CoAgInBi in No. 31 ([100] axis strained uniaxially by -2.25%) was studied in PBEsol+DMFT, where its Sommerfeld coefficient equals 9.512 mJ/(mol K²).
PtRuCuAl in P42/mmc was studied in PBEsol+DMFT, where its Sommerfeld coefficient equals 14.452 mJ/(mol K²).
Nb2C in No. 164 (-1% (11-20) biaxial strain) was studied in PBEsol+DMFT, where its Sommerfeld coefficient equals 3.141 mJ/(mol K²). In experiments on unstrained NbC0.5 (alloy, orthorhombic), the Sommerfeld coefficient is 0.839 mJ/(mol K²).
Z-phase TaCrN in No. 129 was studied in PBEsol+DMFT, where its Sommerfeld coefficient equals 2.862 mJ/(mol K²).
Within PBEsol+DMFT, Ni2Si3 in No. 194 is found to have a Sommerfeld coefficient of 3.295 mJ/(mol K²).
Sc2ZrCoCu2Al3 in No. 38 was studied in PBEsol+DMFT, where its Sommerfeld coefficient equals 25.632 mJ/(mol K²).
Within PBEsol+DMFT, L12-ordered CoNi3 is found to have a Sommerfeld coefficient of 114.04 mJ/(mol K²).
CaMnRhP2 in No. 119 ([100] axis strained uniaxially by -1%) was studied in PBEsol+DMFT, where its Sommerfeld coefficient equals 6.200 mJ/(mol K²).
Within PBEsol+DMFT, Sc2TaFe2 in No. 65 is found to have a Sommerfeld coefficient of 8.875 mJ/(mol K²).
Within PBEsol+DMFT, CoPt3 in No. 123 is found to have a Sommerfeld coefficient of 52.96 mJ/(mol K²).
RhCo3Ni2Ga6 in No. 139 was studied in PBEsol+DMFT, where its Sommerfeld coefficient equals 28.61 mJ/(mol K²).
TiTaGaC in No. 164 was studied in PBEsol+DMFT, where its Sommerfeld coefficient equals 3.108 mJ/(mol K²).
A (110)-oriented slab of Fe2CuAl3 (thickness ≈ 8 Å) was studied in PBEsol+DMFT, where its Sommerfeld coefficient equals 47.526 mJ/(mol K²).
Within PBEsol+DMFT, the (110) surface of Sc4TiIn5 in No. 123 (slab thickness = 6.6 Å) is found to have a Sommerfeld coefficient of 38.98 mJ/(mol K²).
Within PBEsol+DMFT, Ni2In-type FeNiGe (remark: not the ground state) is found to have a Sommerfeld coefficient of 65.31 mJ/(mol K²).
Within PBEsol+DMFT, Y2Ni2Te in No. 187 is found to have a Sommerfeld coefficient of 15.575 mJ/(mol K²).
Hf4RhIn in No. 123 (-2.4% (001) biaxial strain) was studied in PBEsol+DMFT, where its Sommerfeld coefficient equals 11.052 mJ/(mol K²).
Within PBEsol+DMFT, RhAg4 in I4/m (+2.4% uniaxial strain along [001]) is found to have a Sommerfeld coefficient of 6.550 mJ/(mol K²).
Hf3Ti3CoSeS in P-6 (-0.8% biaxial strain in the (0001) plane) was studied in PBEsol+DMFT, where its Sommerfeld coefficient equals 14.094 mJ/(mol K²).
Cr3S4 in No. 148 was studied in PBEsol+DMFT, where its Sommerfeld coefficient equals 15.330 mJ/(mol K²).
IrNi5 in No. 12 ([001] axis strained uniaxially by +0.8%) was studied in PBEsol+DMFT, where its Sommerfeld coefficient equals 44.130 mJ/(mol K²).
MgNi2O4 in No. 63 (in the unit cell of MgTi2O4) was studied in PBEsol+DMFT, where its Sommerfeld coefficient equals 51.471 mJ/(mol K²).
HfPdBi in P-62m was studied in PBEsol+DMFT, where its Sommerfeld coefficient equals 5.535 mJ/(mol K²).
Within PBEsol+DMFT, SrPd4O8 in No. 166 (in the unit cell of SrNi4O8) is found to have a Sommerfeld coefficient of 36.09 mJ/(mol K²).
Co3Si2 in No. 166 was studied in PBEsol+DMFT, where its Sommerfeld coefficient equals 22.180 mJ/(mol K²).
Within PBEsol+DMFT, Fe3SnAl2 in No. 123 is found to have a Sommerfeld coefficient of 33.210 mJ/(mol K²).
NiBiSe in No. 31 was studied in PBEsol+DMFT, where its Sommerfeld coefficient equals 6.411 mJ/(mol K²).
Pd4Au3Al in No. 139 was studied in PBEsol+DMFT, where its Sommerfeld coefficient equals 3.768 mJ/(mol K²).
LiRhSi2 in P4/nmm was studied in PBEsol+DMFT, where its Sommerfeld coefficient equals 2.752 mJ/(mol K²).
ScZrNi2 in No. 225 was studied in PBEsol+DMFT, where its Sommerfeld coefficient equals 8.908 mJ/(mol K²).
Ti3Ni in No. 223 was studied in PBEsol+DMFT, where its Sommerfeld coefficient equals 20.372 mJ/(mol K²).
Within PBEsol+DMFT, V2Ir in No. 227 is found to have a Sommerfeld coefficient of 3.729 mJ/(mol K²).